1. SrCuO (P4/nmm): DFT-r2SCAN V/N 16 Å3/atom
2. SrLu2O4 (strontium lutetium oxide) (Pnma): DFT-r2SCAN E(VB) − E(VB−1) 0.00 eV
3. Ni(001) on SrO(001) (rock salt structure): r2SCAN+rVV10 (remark: this method failed a lab check: a work of adhesion's change between two substrates) work of separation 1.28 J/m2, work of adhesion (capped at twice the metal surface energy) 1.28 J/m2, Young's contact angle 124 deg
4. N4 S1 Sr8 (F-43m): r2SCAN+rVV10 C11 46.3 GPa, C12 41.5 GPa, C44 20.2 GPa
5. Al3O3N (R-3m), Al on N's site: r2SCAN with HSE06 band edges zero-phonon energy for hole capture at a centre of charge +1 4.16 eV, relaxation energy E_rel (hole capture, initial charge +1) 1.54 eV, average phonon energy for hole capture in charge state +1 63 meV, lower bound on the Huang–Rhys factor S for hole capture in charge state +1 24.3, classical hole capture barrier (q = +1) 1.12 eV, photoluminescence peak energy for radiative recombination of a valence-band hole with the defect in charge state +1 2.62 eV
6. Co1 F4 Rb2 (I4/mmm): r2SCAN+U F_vib(50 K) 36 meV per atom, F_vib(100 K) 32 meV per atom, F_vib(200 K) 14 meV per atom, F_vib(298 K) -14 meV per atom, F_vib(600 K) -141 meV per atom, F_vib(1000 K) -369 meV per atom
7. WO2 (tungsten(IV) oxide) (Pnma): r2SCAN+U theoretical bandgap energy 1.0 eV
8. Ga1 Ge1 O3 (P-31m): HSE06 with spin-orbit coupling where it matters, at 300 K conduction-band DOS effective mass from HSE06 0.30 m_0
9. Br5 I1 Tl2 V1 (Imm2): r2SCAN+U+rVV10 m*_DOS,h 1.2 m_0, NV (300 K) 3.5e+19 per cm³, valence-band separation Ev1 − Ev2 within the VBM spin channel 0.00 eV
10. TiCrMn (Imma): DFT-r2SCAN Ti atomic magnetic moment μ(Ti) -0.39 Bohr magnetons, Cr atomic magnetic moment μ(Cr) -0.69 Bohr magnetons, Mn atomic magnetic moment μ(Mn) 2.13 Bohr magnetons
11. Sc3CuAl2 (P4/mmm): DFT-r2SCAN elastic tensor component C33 106.3 GPa, elastic tensor component C44 80.33 GPa, Poisson's ratio from the Hill-averaged bulk and shear moduli 0.261, polycrystalline longitudinal sound velocity 6.328 km s⁻¹, S-wave velocity of the polycrystalline material 3.601 km s⁻¹, Debye temperature from elastic constants 449.9 K
12. Ni1 Pt2 Y3 Zn3 (P-62m): PBEsol+SOC ΔSC 0.23 meV, superconducting gap spread 17 %, superconducting London penetration depth 69 nm, SC coherence length (ξ) 200 nm, renormalized Sommerfeld coefficient γ0(1 + λep) 26 mJ/(K² mol of formula units), N(EF) for both spins 0.79 per eV per atom
13. Ga4 Ir5 Mn1 (P4/mmm): DFT-r2SCAN shear modulus μ 91.5 GPa, elastic modulus (E) 243 GPa, Poisson's ratio ν 0.33, density 15.5 g/cm3, bulk modulus B 239 GPa, universal anisotropy 0.02
14. Co6 Hf1 Sc4 Ta1 (I4/mmm): DFT-HSE06 net magnetic moment μ 0.3 μB per atom
15. Ag2 P5 Rb13 (Cmcm): DFT-HSE06 theoretical bandgap energy 0.8 eV
16. Bi3 S6 Sc1 (21-34) surface (R-3): r2SCAN+rVV10 γ_surf 0.5 J/m2
17. Mg5ZnGa4 (P4/mmm): DFT-r2SCAN C11 62.2 GPa, C12 42.3 GPa, C13 56.4 GPa, C33 49.8 GPa, C44 29.2 GPa, C66 32.7 GPa
18. BaGa2B2O7 (Cmcm), holes: r2SCAN+SOC thermopower at 900 K for a doping level of 1e+18 cm⁻³ 833 uV/K, thermopower at 900 K for a doping level of 1e+19 cm⁻³ 635 uV/K, thermopower at 900 K for a doping level of 1e+20 cm⁻³ 437 uV/K, thermopower at 900 K for a doping level of 1e+21 cm⁻³ 239 uV/K
19. In1 Pt1 Rh2 (I4/mmm): DFT-r2SCAN electronic DOS in a window of about ±0.4 eV centered on the Fermi energy 1.052 states/eV per atom
20. chalcopyrite copper gallium ditelluride (I-42d): HSE06+SOC Seebeck tensor component Saa at 600 K without doping -349 uV/K, Seebeck tensor component Saa at 900 K without doping -199 uV/K, thermoelectric power of the undoped crystal parallel to the c axis at 600 K -236 uV/K, thermoelectric power of the undoped crystal parallel to the c axis at 900 K -85 uV/K
21. X1-thulium monosilicate: DFT-r2SCAN ratio of bulk to shear moduli (K/G) 2.26, longitudinal speed of sound 4.91 km s⁻¹, shear wave velocity 2.59 km s⁻¹, average sound velocity 2.90 km s⁻¹, Debye temp. 376 K, κ_min 1.1 W m⁻¹ K⁻¹
22. non-crystalline Au31Ni44P25: DFT-r2SCAN (remark: a learned potential made the glass; the alloy has partly unmixed) harmonic lattice specific heat CV at 100 K 0.161 J/g·K, harmonic lattice specific heat CV at 150 K 0.201 J/g·K, harmonic lattice specific heat CV at 200 K 0.223 J/g·K, harmonic lattice specific heat CV at 250 K 0.236 J/g·K, harmonic lattice specific heat CV at 300 K 0.243 J/g·K, harmonic lattice specific heat CV at 400 K 0.252 J/g·K
23. YbNb(BO3)2 (R-3): DFT-r2SCAN plasma energy 0.68 eV, root-mean-square Fermi velocity 0.61 ×10⁵ m/s, product of resistivity and mean free path 73.4 ×10⁻¹⁶ Ω m², minimum plasma frequency 0.63 eV, largest principal plasma frequency 0.76 eV, best-axis ρλ 58.0 ×10⁻¹⁶ Ω m²
24. Co1 Cs1 S3 Tm1 (Cmcm): r2SCAN+rVV10 C11 88.4 GPa, C12 18.2 GPa, C13 13.7 GPa, C22 49.0 GPa, C23 16.6 GPa, C33 101 GPa
25. Cu4TiS4 (I-42m), electrons: r2SCAN+SOC (S²σ/τ)_max at T = 300 K 12 ×10¹⁰ W/(m K² s), (S²σ/τ)_max at T = 600 K 26 ×10¹⁰ W/(m K² s), (S²σ/τ)_max at T = 900 K 38 ×10¹⁰ W/(m K² s)
26. tausonite (strontium titanium oxide), molybdenum incorporated on the strontium sublattice: r2SCAN with HSE06 band edges (remark: further charges may be stable; The perfect crystal gains by a distortion that a defect or a carrier set off in another calculation, so it is probably unstable at 0 K, and these numbers are for the undistorted form) emission bandwidth at 300 K for hole capture by a center of charge +3 0.60 eV
27. Li4 O5 Se1 (C2/c): r2SCAN shifted to the HSE06 gap refractive index (589 nm, 34° from c) 1.70, RI at 589 nm (along b) 1.71, n(589 nm) at 26° from the a axis 1.74
28. Al2 Cr3 Cu1 S8 (R3m): DFT-r2SCAN density 3.59 g/cm3, energy above the convex hull of competing phases -4 meV per atom, cohesive energy 4.33 eV atom⁻¹
29. olivine-type sodium lutetium germanate: DFT-r2SCAN hole eff. mass (b direction) 2.3 m_0, m*h,∥c 6.0 m_0, hole effective mass along the a axis 11 m_0
30. Mg3 Ni1 Y10 (P63/mmc): DFT-r2SCAN plasma energy 1.42 eV, root-mean-square Fermi velocity 1.44 ×10⁵ m/s, product of resistivity and mean free path 39.5 ×10⁻¹⁶ Ω m², minimum plasma frequency 1.40 eV, largest principal plasma frequency 1.43 eV, best-axis ρλ 38.5 ×10⁻¹⁶ Ω m²
31. KBeP3O9 (P212121), at 300 K: DFT-r2SCAN upper cut-off frequency enclosing 90% of the integrated spectral thermal conductivity κ(ω) 514 cm^-1
32. Dy2 In1 Pd2 (201) surface (P4/mbm): DFT-r2SCAN work function φ 3.6 eV